HSEsol run on Mg2Ti3O8 (P4332, no. 212) finished: net moment per formula unit = 0.00 μB